crystal	symmetry	system	method	cleavage energy [J/m²]
PtPd₃Se₈	C2/m, No. 12	two-dimensional (2D) nanosheet, 2-layer	r2SCAN+D3(BJ)	0.62
GeBi₂S₂Te₂	R3m, No. 160	two-dimensional (2D) nanosheet, 2-layer	DFT-LDA	0.47
ε-InSe	P6̄m2, No. 187	two-dimensional (2D) nanosheet, 3-layer	CHGNet 0.3.0+D3(BJ) (machine-learned potential)	0.38
WSnS₄	Pmmn, No. 59	two-dimensional (2D) nanosheet, 4-layer	rVV10	0.47
MnSnS4	P2/m	sheet, 2 layers	DFT-LDA	0.33